| formula | symmetry | theory | result |
|---|---|---|---|
| LiCrTe2 | P-3m1 | TPSS | volume of the unit cell 91.27 Å³; number of atoms in the cell 4 |
| Hf₃S₂Se₃Te | Cm, #8 | r²SCAN+D3(BJ) | volume of the unit cell (18 atoms) 454.6 Å³; volume per atom 25.26 Å³ |
| K₂ScSbS₄ | P2/m, #10 | optB86b-vdW | conventional cell volume (Z = 1) 193.8 Å³ |
| CaSnS₃ | Pnma, #62 | PBEsol | cell volume (20 atoms) 438.5 Å³ |